Simulation summary

Within r2SCANh, Mg4TiSiO8 (Pmn21) is found to have a unit cell volume of 298.8 Å³ and a number of formula units Z of 2.
Within MS2, PtSi (P4/nmm) is found to have a unit cell volume (Z = 2) of 56.97 Å³.
Within SevenNet-0 (machine-learned potential), rock-salt NbC (Fm-3m) is found to have a cell volume of 91.41 Å³ and a number of atoms in the cell of 8.
Ge2As2Te5 (P-3m1) was studied in optB86b-vdW, where its unit cell volume equals 246.5 Å³, its number of atoms in the cell equals 9 and its volume per atom equals 27.39 Å³.
Co2CuTe (P-3m1) was studied in r2SCAN meta-GGA, where its conventional cell volume equals 135.6 Å³ and its number of formula units Z equals 2.
Within TM, BaSn2S3 (P-3m1) is found to have a unit cell volume (Z = 1) of 161.9 Å³.
Si6C3SnGe2 (Fmm2) was studied in GGA-PBEsol, where its unit cell volume equals 814.1 Å³, its number of atoms in the cell equals 48 and its volume per atom equals 16.96 Å³.
Within TM, SrMgPd2Hg (I-4m2) is found to have a unit cell volume (Z = 2) of 220.3 Å³.
Within r2SCAN meta-GGA, Th13Co8Au6Pb13 (R3) is found to have a unit cell volume (hexagonal axes) of 3049 Å³ and a number of atoms in the cell of 120.
cubic MnZrF6 (Fm-3m) was studied in r2SCAN meta-GGA, where its volume of the conventional unit cell (Z = 4) equals 558.1 Å³ and its volume per atom equals 17.44 Å³.
CsFe2S3 (Cmcm) was studied in r2SCAN+rVV10, where its conventional cell volume equals 595.2 Å³ and its number of atoms in the cell equals 24.
Within OFR2, TaNiGe (P-62m) is found to have a cell volume V of 125.5 Å³, a number of atoms in the cell of 9 and a volume per atom of 13.94 Å³.